Cr3CoMg2S8 (R-3m), at 600 K
functional: r2SCAN
heat-carrier mean free path (median): 60 nm
κ-weighted median phonon speed: 3.4 km/s
median τ of heat-carrying phonons: 14 ps

AgCo2F6 (P-1), at 300 K
functional: r2SCAN+U
heat-carrier mean free path (median): 10 nm
κ-weighted median phonon speed: 2.1 km/s
median τ of heat-carrying phonons: 4.3 ps